First-principles data

With r2SCAN, we obtain for cubic tantalum carbide a volume of the unit cell (Z = 4) of 88.94 Å³.
Calculations on Nb₂N₃ (space group Pnma, #62) with r2SCAN yield a volume of the unit cell of 199.9 Å³ and a number of formula units Z of 4.
With PBEsol, we obtain for L21 TiCo₂Si a volume of the unit cell (Z = 4) of 183.5 Å³ and a volume per atom of 11.47 Å³.
Calculations on Hf₂ZnSn₂ (space group Immm, #71) with r2SCAN yield a volume of the unit cell of 209.8 Å³ and a number of formula units Z of 2.